## skutterudite-type NiP3
DFT (r2SCAN) results
net magnetic moment μ: 0.00 μ_B/atom

## Mn2Cr3O12 (P2_1/c, no. 14)
DFT (r2SCAN) results
net magnetic moment μ: 0.00 μ_B/atom